Computed values

We ran HSE06 on a neutral Al monovacancy (5-fold site) in Al₄La [I4/mmm] (25-atom host supercell) and found that its near-Fermi-level density of states (DOS, window half-width ≈ 0.4 eV) is 0.372 states/eV per atom. When W₁₈MnS₃₅ [P3m1] is calculated with r2SCAN+rVV10, the magnetic moment is 0.00 Bohr magnetons per atom. When Cr2GeVS6 [R3] is calculated with r2SCAN, the stiffness matrix element C11 is 167 GPa, the stiffness matrix element C12 is 56.8 GPa, the stiffness matrix element C13 is 64.8 GPa, the stiffness matrix element C33 is 151 GPa, the stiffness matrix element C44 is 66.8 GPa and the stiffness matrix element C14 is -10.0 GPa. When Li-site Fe in LiSi₂N₃ [Cmc2₁] (growth conditions most conducive to defect formation) is calculated with r2SCAN with HSE06 band edges, the ΔHf (EF = E_VBM + Eg/2) is 1.76 eV. When KBa3NpS6 [R-3c] is calculated with r2SCAN+rVV10, the distance to the convex hull is 1 meV per atom, the cohesive energy per atom is 4.91 eV per atom, the ρ_calc is 4.61 g/cm3 and the E_form (SOC) is -2.086 eV per atom. When FeMnCr [P3m1] is calculated with r2SCAN, the electron occupation of the 3d subshell per chromium atom is 5.2, the occupied Cr 3d band centre relative to EF is -2.49 eV, the electron occupation of the 3d subshell per manganese atom is 5.7, the occupied Mn 3d band centre relative to EF is -2.61 eV, the electron occupation of the 3d subshell per iron atom is 6.7 and the occupied Fe 3d band centre relative to EF is -2.92 eV. We ran r2SCAN with HSE06 band edges on an O monovacancy in Ta₂Ca₄O₉ [P2₁/c] (4e Wyckoff site, (x, y, z) = (0.2, 0.7, 0.63)) and found that its (2+/+) thermodynamic transition level above the valence band edge is 3.77 eV, its (2+/+) thermodynamic transition level below the conduction band edge is 1.81 eV, its (+/0) thermodynamic transition level above the valence band edge is 4.49 eV, its (+/0) thermodynamic transition level below the conduction band edge is 1.09 eV, its (0/−) thermodynamic transition level above the valence band edge is 5.22 eV and its (0/−) thermodynamic transition level below the conduction band edge is 0.36 eV. We ran vdW-DF-C09 on FeSn2 [I4/mcm] (remark: not the ground state) and found that its near-Fermi-level density of states (DOS, window half-width ≈ 0.4 eV) is 0.674 states/eV per atom, its near-EF spin polarization is -29.42 % and its max. atomic spin moment ms is 1.904 Bohr magnetons. Measurements on it find an ordered moment of 1.6 μB (tetragonal, for Fe, neutron diffraction). We ran LDA on P [P2/m] and found that its near-Fermi-level density of states (DOS, window half-width ≈ 0.2 eV) is 0.042 states/eV per atom. When non-crystalline yttrium silicon oxide (Si/(Y+Si) = 0.41) is calculated with r2SCAN+rVV10 (remark: a learned potential made the glass), the electronic dielectric constant εel is 3.26 and the ε(0) is 12.6. When CuLaBaTe₃ [Pnma] is calculated with HSE06, the calculated Eg is 1.41 eV. When Ga₃PdY₄ [Pmm2] is calculated with r2SCAN, the ΔHf is -0.76 eV per atom. We ran r2SCAN+rVV10 shifted to the HSE06 gap on C₁₁H₈IN₃O [P-1] and found that its zero-frequency electronic refractive index is 1.92, its high-frequency dielectric constant is 3.67, its 589 nm refractive index is 2.00, its long-wavelength refractive-index anisotropy is 0.600, its birefringence Δn at 589 nm is 0.731 and its Abbe number Vd is 11. We ran r2SCAN on CuRh₄Ni [P4/mmm] and found that its mean-field ordering temperature is 519 K, its Weiss constant θ is 458 K and its magnon energy bandwidth is 595 meV. When Bi4As2Se3 [P-3m1] (+1.5% uniaxial strain along [1-100]) is calculated with HSE06+D3, the average lateral strain is -0.438 %. We ran r2SCAN on C₃H₆O₂ [Pnma] and found that its r2SCAN band gap before spin-orbit correction is 4.29 eV.